Computed values

DFT-r2SCAN predicts that MgMnSi (space group P4/nmm) has a bulk modulus K of 71 GPa.

r2SCAN+SOC gives n-type conduction in Re4Si7 (space group Cm) (remark: The undoped crystal's own electrons and holes change the coefficient by 10 μV/K or more up to 10²⁰ per cm³ at 300 K, up to 10²⁰ at 600 K and up to 10²⁰ at 900 K, and the second set's often at heavier doping and lower temperature too. Those values, of which some even have their sign reversed, hang on the overlap, and on giving electrons and holes the same relaxation time. HSE06 gives these bands a gap of 0.25 eV) a thermopower at 300 K for a doping level of 1e+18 cm⁻³ of 23 μV K⁻¹, a thermopower at 300 K for a doping level of 1e+19 cm⁻³ of 0 μV K⁻¹, a thermopower at 300 K for a doping level of 1e+20 cm⁻³ of -95 μV K⁻¹ and a thermopower at 300 K for a doping level of 1e+21 cm⁻³ of -30 μV K⁻¹.

DFT-r2SCAN gives CdAl4As4S (space group R3m) an average Cd Bader charge of 0.81 e, an average Al Bader charge of 2.10 e, an average As Bader charge of -2.00 e and an average S Bader charge of -1.20 e.

DFT-r2SCAN gives B2CS (space group I-42d) an average electron effective mass of 0.38 m₀.

PBEsol+DMFT predicts that the (100) surface of LaRuAsO (space group P4/nmm) (6.1 Å film) has a largest long-lived d-shell local moment in the paramagnetic state of 0.320 μ_B, an instantaneous d-shell moment (maximum over sites) of 1.526 μ_B and a m*/m_band of 1.335.

rVV10 predicts that Zr2WS2Se4 (space group P3m1) has a D(E) averaged from about 0.2 eV below to about 0.2 eV above EF of 0.290 states/eV per atom, an arithmetic mean of the Voigt and Reuss shear moduli of 25.53 GPa, a Hill Young's modulus EH of 62.84 GPa, a C11 of 113.6 GPa, a C12 of 24.57 GPa and a C13 of 13.69 GPa.

r2SCAN+rVV10 predicts that Cs3Rb3CaCl8 (space group R-3m) has an average electron effective mass of 0.53 m₀.

DFT-r2SCAN gives Ba2Pb3O8 (space group C2/m) a net magnetic moment μ of 0.0 μ_B/atom.